* TlMnF4·H2O (space group C2/c): harmonic phonons (r2SCAN+U, with PBEsol+U's Born charges) phonon entropy at 298 K calculated with r²SCAN+U 230.4 J/(mol K), lowest phonon frequency at cell-doubling wave vectors (r2SCAN+U, negative if imaginary) 20 cm⁻¹, high-to-low edge ratio of the lowest vibrational band gap in r2SCAN with a Hubbard U correction (1 if no gap exists) 1.05, highest Γ-point phonon frequency without LO-TO splitting (r2SCAN+U) 3578 cm⁻¹, lowest phonon frequency ω_min in r2SCAN+U (negative if imaginary, otherwise set to 0) 0 cm⁻¹, lowest optical phonon frequency at Γ from r2SCAN+U (negative if imaginary) 30 cm⁻¹